Computed values

crystal  symmetry  case  theory  remark  result
a-ZrO2 covered by Pd3Mo  -  -  r2SCAN with HSE06 band edges  a learned potential made the glass; doubtful  p-type barrier height 3.301 eV
MgIrLi2  I4/mmm  -  DFT-r2SCAN  -  lowest zone-centre optic mode frequency (negative when imaginary) 128.7 cm-1
Ca2Sb2S5  P21/c  -  r2SCAN+rVV10 with HSE06 band edges  only lower bounds  p-type pinning energy E_pin(p) − E_VBM 0.12 eV; n-type pinning energy below the conduction band minimum 0.57 eV
Mg2SnGeP4  I-4  temperature: 300 K  DFT-r2SCAN  -  50% quantile of the κL-weighted phonon frequency distribution for a 100 nm grain size 71 cm-1; 90% quantile of the κL-weighted phonon frequency distribution for a 100 nm grain size 175 cm-1